Computed values

Within r²SCAN+rVV10, LaCeO2I2 [P4mm] is found to have a magnitude of ms(Ce) with SOC of 0.93 μ_B and a net spin magnetic moment including spin–orbit interaction of 0.99 μB per formula unit.

Na₂BaPuCl₈ [P2/m] was studied in r²SCAN+U, where its magnitude of ms(Pu) with SOC equals 3.68 μ_B and its net spin magnetic moment including spin–orbit interaction equals 3.84 μB per formula unit.

Fr₃FeBr₅ [Ibam] was studied in r²SCAN+U+rVV10, where its magnitude of ms(Fe) with SOC equals 3.54 μ_B and its net spin magnetic moment including spin–orbit interaction equals 4.00 μB per formula unit.

Within r²SCAN+U, manganese monouranate [Cmmm] is found to have a magnitude of ms(Mn) with SOC of 4.13 μ_B, a magnitude of ms(U) with SOC of 0.17 μ_B and a net spin magnetic moment including spin–orbit interaction of 4.99 μB per formula unit.

BiAlRuO₆ [P4₂nm] was studied in r2SCAN meta-GGA, where its magnitude of ms(Ru) with SOC equals 1.14 μ_B.

Within r2SCAN meta-GGA, MgTaNiIr [F-43m] is found to have a magnitude of ms(Ni) with SOC of 0.73 μ_B.

CsKPuBr₆ [P3̄1c] was studied in r²SCAN+rVV10, where its magnitude of ms(Pu) with SOC equals 3.80 μ_B and its net spin magnetic moment including spin–orbit interaction equals 3.86 μB per formula unit.

Sr3CuIrO6 [C2/c] was studied in r2SCAN meta-GGA, where its magnitude of ms(Cu) with SOC equals 0.59 μ_B.

CsSn₂VBr₈ [P1̄] was studied in r²SCAN+U+rVV10, where its magnitude of ms(V) with SOC equals 1.87 μ_B and its net spin magnetic moment including spin–orbit interaction equals 2.00 μB per formula unit.

TlIn2TiI6 [P1] was studied in r²SCAN+U+rVV10, where its magnitude of ms(Ti) with SOC equals 0.98 μ_B and its net spin magnetic moment including spin–orbit interaction equals 1.01 μB per formula unit.

Within r²SCAN+rVV10, La₄GeBi₂ [I4̄2d] is found to have a magnitude of ms(La) with SOC of 0.15 μ_B and a net spin magnetic moment including spin–orbit interaction of 1.63 μB per formula unit.

SrMn₂Pt₃ [P6/mmm] was studied in r2SCAN meta-GGA, where its magnitude of ms(Mn) with SOC equals 3.97 μ_B.

Nb₂VIr [P4₂/mmc] was studied in r2SCAN meta-GGA, where its magnitude of ms(V) with SOC equals 0.76 μ_B.

Within r²SCAN+U, NaRa₂PuO₆ [Fm3̄m] is found to have a magnitude of ms(Pu) with SOC of 1.13 μ_B.

CmPN2 [C2/c] was studied in r2SCAN meta-GGA, where its Cm-site μ_spin magnitude (incl. SO coupling) equals 6.27 μ_B.

Rb₄Pt₂AsP [Amm2] was studied in r²SCAN+rVV10, where its magnitude of ms(P) with SOC equals 0.14 μ_B.

Bi12FeO20 [I222] was studied in r²SCAN+U, where its magnitude of ms(Fe) with SOC equals 3.15 μ_B and its net spin magnetic moment including spin–orbit interaction equals 3.99 μB per formula unit.

Li₃NpSe₄ [P2/c] was studied in r2SCAN meta-GGA, where its magnitude of ms(Np) with SOC equals 2.39 μ_B and its magnitude of ms(Se) with SOC equals 0.12 μ_B.

CaPb₂PuO₆ [P2₁/c] was studied in r2SCAN meta-GGA, where its magnitude of ms(Pu) with SOC equals 1.76 μ_B and its net spin magnetic moment including spin–orbit interaction equals 1.88 μB per formula unit.

Yb₂WO₆ [P2/c] was studied in r2SCAN meta-GGA, where its magnitude of ms(Yb) with SOC equals 0.86 μ_B and its net spin magnetic moment including spin–orbit interaction equals 1.84 μB per formula unit.

CsOsWO₆ [Imma] was studied in r2SCAN meta-GGA, where its magnitude of ms(Os) with SOC equals 1.08 μ_B and its net spin magnetic moment including spin–orbit interaction equals 0.07 μB per formula unit.

Within r²SCAN+U, NiCoPuO6 [P-31c] is found to have a magnitude of ms(Ni) with SOC of 1.68 μ_B, a magnitude of ms(Pu) with SOC of 1.15 μ_B and a net spin magnetic moment including spin–orbit interaction of 2.94 μB per formula unit.

Within r²SCAN+rVV10, UIBrF [R3m] is found to have a magnitude of ms(U) with SOC of 2.39 μ_B and a net spin magnetic moment including spin–orbit interaction of 2.89 μB per formula unit.

Within r2SCAN meta-GGA, Ba₂SrNp₃N₈ [R3m] is found to have a magnitude of ms(Np) with SOC of 1.00 μ_B and a net spin magnetic moment including spin–orbit interaction of 0.92 μB per formula unit.

CaCoPtGe2 [I-4m2] was studied in r2SCAN meta-GGA, where its magnitude of ms(Co) with SOC equals 1.42 μ_B.

Within r2SCAN meta-GGA, HfTiV₄ [F4̄3m] is found to have a magnitude of ms(Ti) with SOC of 0.52 μ_B.

Within r²SCAN+U+rVV10, FeRhI₆ [P3̄1m] is found to have a magnitude of ms(Fe) with SOC of 3.83 μ_B.

K₃CaPu₂O₆ [C2/m] was studied in r2SCAN meta-GGA, where its magnitude of ms(Pu) with SOC equals 3.84 μ_B and its net spin magnetic moment including spin–orbit interaction equals 8.70 μB per formula unit.

Within r2SCAN meta-GGA, Na3Np2VSe6 [C2/m] is found to have a magnitude of ms(Np) with SOC of 3.35 μ_B, a magnitude of ms(V) with SOC of 2.45 μ_B and a net spin magnetic moment including spin–orbit interaction of 9.74 μB per formula unit.

Within r2SCAN meta-GGA, CeAu₂Al₂ [P4/nmm] is found to have a magnitude of ms(Ce) with SOC of 0.98 μ_B.

MgMnIr2 [P4/mmm] was studied in r2SCAN meta-GGA, where its magnitude of ms(Mn) with SOC equals 3.50 μ_B.

Within r²SCAN+rVV10, Am2(C2O4)3·6H2O [P-1] is found to have a magnitude of ms(Am) with SOC of 5.34 μ_B and a net spin magnetic moment including spin–orbit interaction of 5.85 μB per formula unit.